[r²SCAN] K4As2Se5 (Cm): volume of the conventional unit cell (22 atoms) = 788.7 Å³
[r2SCAN+D3(BJ)] In4SOTe4 (Imm2): volume of the conventional unit cell (Z = 2) = 790.9 Å³, volume per atom = 39.55 Å³
[r2SCAN+rVV10] CsRb2VSe3S (Pnma): volume of the conventional unit cell = 1062 Å³, number of atoms in the cell = 32
[PBEsol] Cs3TiF7 (P4/mbm): volume of the conventional unit cell = 429.9 Å³, number of formula units Z = 2
[CHGNet 0.3.0 (machine-learned potential)] ordered InGaSn0.5Ge0.5Se3 (Amm2): volume of the conventional unit cell (24 atoms) = 609.1 Å³
[PBEsol] Ti4NbN5 (I4/mmm): volume of the conventional unit cell (20 atoms) = 191.3 Å³
[PBEsol] LaFeSe3 (Pnma): volume of the conventional unit cell = 427.1 Å³, number of formula units Z = 4, volume per atom = 21.35 Å³
[PBEsol] CaMo2O5 (P2_1/m): volume of the conventional unit cell = 203.8 Å³, number of formula units Z = 2, volume per atom = 12.74 Å³
[r²SCAN] SrRu2Ge2 (I4/mmm): volume of the conventional unit cell (10 atoms) = 192.7 Å³, volume per atom = 19.27 Å³
[r²SCAN] VPt4 (I4/m): volume of the conventional unit cell = 148.3 Å³, number of formula units Z = 2
[r²SCAN] ScCuAg (I4mm): volume of the conventional unit cell = 100.3 Å³, number of atoms in the cell = 6, volume per atom = 16.72 Å³
[r²SCAN] PtCu5 (P2/m): volume of the conventional unit cell (Z = 1) = 73.64 Å³
[PET-MAD-S 1.6+D3(BJ) (machine-learned potential)] Bi2IBr (Cm): volume of the conventional unit cell = 1225 Å³, number of formula units Z = 8
[r²SCAN] YNiHfN3 (Imm2): volume of the conventional unit cell (Z = 2) = 136.9 Å³
[r²SCAN] ilmenite-type MgGeO3 (R-3): volume of the conventional unit cell (hexagonal axes, Z = 6) = 290.7 Å³
[r²SCAN] FeCoRh2As4 (Cc): volume of the conventional unit cell (Z = 4) = 461.6 Å³